Computed values

NaCl-type LaS; r²SCAN (remark: the same as its TO mode, since it is a metal in this method); zone-center LO phonon frequency: 258 1/cm